formula	space group	method	result
SrRh3Zn2	P6/mmm, No. 191	r2SCAN	energy above the hull (EAH) 16 meV/atom; cohesive energy of the solid 3.90 eV per atom; electronic density of states at the Fermi level N(E_F) 0.81 per eV per atom; unenhanced Sommerfeld coefficient γ 11.40 mJ/(mol K²); D_calc 8.39 g/cm^3
Ca2Mn9O13	P-1, No. 2	r2SCAN+U	energy above the hull (EAH) 40 meV/atom; electronic density of states at the Fermi level N(E_F) 0.11 per eV per atom; unenhanced Sommerfeld coefficient γ 6.5 mJ/(mol K²); D_calc 4.84 g/cm^3